Computed values

Compound & Symmetry & Functional & Remark & Energy of formation [eV/atom] & measured \\
\hline
Ge1 Pr2 Rh3 & No. 166 & DFT (r2SCAN) & - & -0.81 & - \\
RbScTeSe & P1 & vdW-DF3-opt1 & doubtful: it includes the strain energy of another functional's geometry & -1.50 & - \\
Cl1 Cs3 F1 H1 & No. 11 & r2SCAN+rVV10 & - & -1.80 & - \\
Ir2OS3 & Pbca & r2SCAN+rVV10 & - & -0.57 & - \\
C4 Ni1 Sc3 & No. 71 & DFT (LDA) & - & -0.56 & - \\
Cu2 Ge1 & No. 129 & DFT (r2SCAN) & - & 0.08 & - \\
Y2SeS2 & Immm & DFT (r2SCAN) & - & -2.34 & - \\
Ag3 Ni2 & No. 166 & TM & doubtful: it includes the strain energy of another functional's geometry & 0.25 & - \\
Ce2 Hf1 Na3 S6 & No. 12 & DFT (r2SCAN) & - & -1.92 & - \\
ordered Hf0.5Zr0.5C & No. 123 & DFT (r2SCAN) & - & -1.04 & - \\
Ba2 Fe1 Mo1 O6 & No. 71 & r2SCAN+U & - & -2.55 & - \\
C1 Hf2 N1 & No. 25 & hybrid DFT (HSE06) & doubtful: it includes the strain energy of another functional's geometry & -1.57 & - \\
Ag2 Al1 & No. 12 & PET-MAD-S 1.6 (machine-learned potential) & - & -0.03 & - \\
Co1 Si3 Ta8 & No. 89 & MACE-MPA-0 (machine-learned potential) & - & -0.51 & - \\
As1 Cs1 K2 & No. 225 & r2SCAN+rVV10 & - & -0.48 & - \\
Mn3NiSi4 & P21 & DFT (r2SCAN) & - & -0.35 & - \\
K2 O2 Pd1 & No. 36 & DFT (r2SCAN) & - & -1.18 & - \\
B1 In3 P4 & No. 25 & BEEF-vdW & doubtful: it includes the strain energy of another functional's geometry & -0.05 & - \\
CaAu2O4 & I41/a & DFT-PBEsol & - & -1.17 & - \\
F12 La1 Mg3 Rb2 & No. 166 & DFT (r2SCAN) & - & -3.53 & - \\
Ag7 Al2 & No. 164 & LAK & doubtful: it includes the strain energy of another functional's geometry & 0.12 & - \\
Br2 I4 La1 Y1 & No. 5 & hybrid DFT (HSE06) & - & -1.84 & - \\
Hf1 O2 & No. 11 & DFT (r2SCAN) & - & -3.77 & Hf1 O2 (phase not stated): formation enthalpy = -1140 kJ/mol (293 K) \\
Ce2 Ru2 Tl1 & No. 65 & DFT (r2SCAN) & - & -0.43 & - \\